Computed values

With r2SCAN shifted to the HSE06 gap, we obtain for Ta2UO8 (space group C2/m) a refractive index nb at 589 nm of 2.15, a n(589 nm) at 39° from c of 2.24 and a RI at 589 nm (vibration direction 27° from a) of 2.32.

Calculations on VMoS2Se2 (space group R3m) (-2.4% biaxial strain in the (0001) plane, other dimensions held) with PBEsol+DMFT yield a calculated band-gap energy of 0.0 eV.

Calculations on electrons in Ta2Bi4O11 (space group P-1) with HSE06 with spin–orbit coupling yield a maximum PF/τ at 300 K of 7.3 ×10¹⁰ W/(m K² s), a maximum PF/τ at 600 K of 9.9 ×10¹⁰ W/(m K² s) and a maximum PF/τ at 900 K of 11 ×10¹⁰ W/(m K² s).

Calculations on PbIn2Br4 (space group C2/m) with r2SCAN+rVV10 yield a volume of 33 A^3/atom.

Calculations on amorphous Hf30.4Al9.6O30N30 with r2SCAN+rVV10 (remark: a learned potential made the glass) yield a dielectric constant (electronic part) of 5.56 and a static relative permittivity of 22.8.

With r²SCAN, we obtain for NdCoSb3 (space group Pbcm) a n(Nd 5d) per atom summed over filled states of 2.3, an occupied Nd 5d band center relative to the Fermi level of -2.68 eV, a n(Co 3d) per atom summed over filled states of 8.0, an occupied Co 3d band center relative to the Fermi level of -1.66 eV, a n(Sb 5s) per atom summed over filled states of 1.6 and an occupied Sb 5s band center relative to the Fermi level of -9.57 eV.

Calculations on Fe3Pd (space group Fm-3m) (double counting: fixed, bands: r2scan, kelvin: 600) with r2SCAN+DMFT at 600 K with a fixed double counting yield a magnetic-ion contribution to the states at the poorer edge of the DMFT gap (0 if there is no gap or a wide band sets it) of 0.00 % and an average long-lived magnetic moment of the Fe atoms from DMFT of 2.30 μ_B.

Calculations on C9H15BN8 (space group P-1) with HSE06 yield a calculated band-gap energy of 5.9 eV.

With r²SCAN, we obtain for OsZrAs (space group P-62m) a L* (CIELAB colour) of 77, an a* (CIELAB colour) of 0.00, a CIE b* of -1 and a C*ab of 1.

With r²SCAN, we obtain for Al3AgMg2 (space group R-3m) a L* (CIELAB colour) of 90, an a* (CIELAB colour) of -1, a CIE b* of -1 and a C*ab of 2.

With PET-MAD corrected by r2SCAN, by classical dynamics, we obtain for AgAsS (space group Pnma) (remark: an upper limit) a log Ag tracer diffusivity (or upper bound) in the defect-free crystal at 600 K of -8.47 log₁₀ of cm²/s and a log σ_ion (or upper bound) for Ag in the ideal lattice from DFT-corrected MLIP MD at T = 600 K of -3.83 S/cm.

Calculations on ScSrSi4N7(10-10) surface (space group P6_3mc) (N-terminated, with SrSi (out of SrScSi), 2 N, Sc (out of SrScSi), 2 Si, 2 N and Si2N3 beneath) with r²SCAN yield a specific surface energy of 2.4 J/m2.